{"compound": "Cd2In3AlO8", "space_group": "No. 166", "system": "germanium replacing indium (GeIn), substituted fraction x = 1/6", "method": "hybrid DFT (HSE06)", "remark": "doubtful: it includes the strain energy of another functional's geometry", "substitution energy [eV]": 0.77}
{"compound": "kesterite BeCu2SnSe4", "system": "lead replacing tin (PbSn), substituted fraction x = 1/4", "method": "DFT-PBEsol", "substitution energy [eV]": 0.65}